## largely disordered Ta$_3$La on an amorphous hafnium oxide substrate, with 7 O/nm² at the interface
r2SCAN with HSE06 band edges results
remark: a learned potential made the glass; doubtful
hole barrier: 4.406 eV

## Ir$_3$Mg on an amorphous hafnium oxide substrate
r2SCAN with HSE06 band edges results
remark: a learned potential made the glass; doubtful
hole barrier: 3.77 eV

## amorphous Hf$_{0.6}$Si$_{0.4}$O$_{1.22}$N$_{0.52}$/4H-SiC
r2SCAN with hybrid band edges results
remark: a learned potential made the glass
hole barrier: 1.243 eV

## amorphous Be$_2$Ga$_2$O$_5$/4H-SiC
r2SCAN with hybrid band edges results
remark: a learned potential made the glass
hole barrier: 2.873 eV

## crystalline MoVN$_2$ on an amorphous hafnium oxide substrate, with 4.5 O/nm² at the interface
r2SCAN with HSE06 band edges results
remark: a learned potential made the glass; doubtful
hole barrier: 2.865 eV

## amorphous Sm0.7Nb0.3O1.8 on 4H-SiC
r2SCAN with hybrid band edges results
remark: a learned potential made the glass; 4f levels left out
hole barrier: 2.323 eV

## crystalline Ti$_3$Hf on an amorphous alumina substrate, with 7 O/nm² at the interface
r2SCAN with HSE06 band edges results
remark: a learned potential made the glass; doubtful
hole barrier: 4.931 eV

## crystalline Ru3Ti on amorphous HfO2 with 7 O/nm² between them
r2SCAN with HSE06 band edges results
remark: a learned potential made the glass; doubtful
hole barrier: 3.064 eV

## Ni$_3$Ru on an amorphous silica substrate
r2SCAN with HSE06 band edges results
remark: a learned potential made the glass; doubtful
hole barrier: 4.899 eV

## GaZr on an amorphous zirconia substrate
r2SCAN with HSE06 band edges results
remark: a learned potential made the glass; doubtful
hole barrier: 4.062 eV